Compound; Space group; expt.; Method; Result
Co4ZnGa11; P2/m; -; r2SCAN, harmonic, at constant volume; harmonic heat capacity CV at 298 K (r2SCAN) 374 J/(mol K)
hexagonal TaB2; -; heat capacity = 48.12 J/(mol K) (AlB2 type); r2SCAN; "isobaric heat capacity at 300 K 51.3 J/(mol K); specific heat (300 K) 0.253 J g⁻¹ K⁻¹; electronic heat capacity 0.6 J/(mol K)"
Pb3Ni2S5; Cmmm; -; PBEsol+DMFT; Sommerfeld coefficient γ 16.91 mJ/(mol K²)
Ba2Cu2CoAmO7; Pmmm; -; r2SCAN+U; "DOS(EF) 0.25 per eV per atom; Sommerfeld constant without mass enhancement 7.5 mJ/(mol K²); calculated density 7.69 g/cm^3; DFT+SOC formation energy -2.113 eV/atom; DOS(EF) (with SOC) 0.24 per eV per atom"